Task: estimate the r2SCAN result for tetragonal BiCuPd2 in P4/mmm, no. 123.
Answer: interband ε2 (0.5 eV) 58, interband ε2 (0.75 eV) 53, interband ε2 (1 eV) 40, interband ε2 (1.25 eV) 39, interband ε2 (1.5 eV) 31 and interband ε2 (2 eV) 20

Q: What does r2SCAN+rVV10 give for monoclinic ULa2Rb2Se6 in C2/m, no. 12?
A: The nearest neighbours (U–Se) is 2.85 Å, the nearest neighbours (La–Se) is 3.00 Å and the nearest neighbours (Rb–Se) is 3.45 Å.

Task: estimate the r2SCAN result for orthorhombic Ga14ZnMg in Cmmm, no. 65.
Answer: permittivity at 633 nm (ε1) -59 and permittivity at 633 nm (ε2) 19

Q: What does AM05 give for Mg3BN3 in P4/mmm?
A: The computed smallest direct gap is 0.458 eV.

Task: estimate the a dielectric-dependent hybrid + spin-orbit coupling result for the β-Al0.25In0.25Ga1.5O3/β-(In0.125Ga0.875)2O3 heterojunction on β-(In0.125Ga0.875)2O3(010) (remark: this method failed a lab check: barrier for holes).
Answer: hole barrier from the first layer into the second 0.0416 eV

Q: What does HSE06 give for tetragonal Mn4HgTe4 in I4/mmm, no. 139?
A: The volume is 34.7 Å³/atom.

Task: estimate the r2SCAN shifted to the HSE06 gap result for orthorhombic Rh2TaYSb2 in Pmn21, no. 31.
Answer: computed onset above band gap 0.48 eV, onset of direct absorption at 10 per μm 2.04 eV, direct absorption at 589 nm 13 per μm and efficiency of an ideal solar cell 0.5 μm thick by direct absorption 18.7 %

Q: What does r2SCAN+U give for Ba2Mn2O5 in Imma?
A: The mean on site force constant (Ba) is 115 N/m, the mean on site force constant (Mn) is 255 N/m and the mean on site force constant (O) is 106 N/m.

Task: estimate the r2SCAN+D3(BJ)-ATM result for a neutral Ti-on-Nb antisite defect (4-fold site) in monoclinic Nb2TiZnO8 in P2, no. 3 (24-atom supercell, referenced to the pure elements) (remark: doubtful: the cell's symmetry or starting geometry may have kept it from a lower structure).
Answer: formation energy 1.52 eV

Q: What does HSE06 + spin-orbit coupling give for holes in rhombohedral zirconium nitride iodide in R-3m, no. 166?
A: The Seebeck coefficient at 900 K (doping 1e+18 per cm³) is 553 μV/K, the Seebeck coefficient at 900 K (doping 1e+19 per cm³) is 386 μV/K, the Seebeck coefficient at 900 K (doping 1e+20 per cm³) is 199 μV/K and the Seebeck coefficient at 900 K (doping 1e+21 per cm³) is 65 μV/K.

Q: What does r2SCAN give for Ag2AuZn8 in C2/m?
A: The nearest neighbours (Zn–Zn) is 2.47 Å, the nearest neighbours (Au–Zn) is 2.58 Å and the nearest neighbours (Ag–Zn) is 2.65 Å.

Q: What does HSE06 give for a vacancy on the O sublattice in orthorhombic Li2OHI in Pnma, no. 62 (remark: further charges may be stable)?
A: The transition level above valence band (+2/0) is 1.32 eV and the transition level below conduction band (+2/0) is 4.13 eV.

Task: estimate the r2SCAN + spin-orbit coupling result for mobile electrons in trigonal SrAs2O6 in P-31m, no. 162.
Answer: Seebeck coefficient at 600 K (doping 1e+18 per cm³) -489 μV/K, Seebeck coefficient at 600 K (doping 1e+19 per cm³) -294 μV/K and Seebeck coefficient at 600 K (doping 1e+20 per cm³) -122 μV/K

Q: What does PET-OMAD-S (machine-learned potential) give for Pt replacing Pd (site 2 of 5) in tetragonal In3Pd12Hf in P4/mmm, no. 123 (site fraction 1/24)?
A: The substitution energy is 0.08 eV.

Task: estimate the r2SCAN result for tetragonal Zn4AgMg5 in P4/mmm, no. 123.
Answer: states at the Fermi level 0.28 per eV per atom

Task: estimate the r2SCAN+U result for orthorhombic Fe3MnO5 in Cmcm, no. 63.
Answer: formation energy -1.69 eV/atom

Q: What does r2SCAN+rVV10 give for Ru(0001) [P63/mmc] with a Ta6S(001) [C2/c] overlayer?
A: The work of separation is 5.84 J/m², the shortest distance across is 2.49 Å and the contact potential is -1.41 eV.

Q: What does r2SCAN give for monoclinic gallium metaphosphate in Cc, no. 9?
A: The field gradient Vzz (Ga) is 0.69 ×10²¹ V/m², the field gradient's asymmetry (Ga) is 0.99, the quadrupole coupling size (Ga) is 2.84 MHz and the highest NQR line (Ga) is 1.63 MHz.

Q: What does r2SCAN give for a neutral vacancy on the Fe sublattice in L12 GaFe3 (iron chemical potential at its upper limit)?
A: The unrelaxed formation energy is 1.76 eV and the change of net moment is -1.6 μB.

Task: estimate the r2SCAN result for orthorhombic CuIr2Y2 in Immm, no. 71.
Answer: elastic constant (C11) 184 GPa, elastic constant (C12) 121 GPa, elastic constant (C13) 83.0 GPa, elastic constant (C22) 211 GPa, elastic constant (C23) 88.5 GPa and elastic constant (C33) 207 GPa

Task: estimate the r2SCAN result for amorphous SiTiYOx (Si:Ti:Y = 85:9:6) (remark: a learned potential made the glass).
Answer: formation energy -2.992 eV/atom

Q: What does r2SCAN+rVV10 give for trigonal In2Pt3PdTe6 in P-3m1, no. 164?
A: The volume is 24.6 Å³/atom.

Task: estimate the r2SCAN result for CrPt6Cu in P4/mmm (P4/mmm order with 67% unlike pairs).
Answer: density of states within about 0.4 eV of the Fermi level 0.983 states/eV per atom, spin polarisation near the Fermi level 26.91 % and largest spin moment on one atom 2.781 μB

Task: estimate the r2SCAN result for tetragonal SnPd9Ti2 in P4/mmm, no. 123.
Answer: colour CIELAB (L*) 85, colour CIELAB (a*) -1, colour CIELAB (b*) 3 and colour CIELAB (C*) 3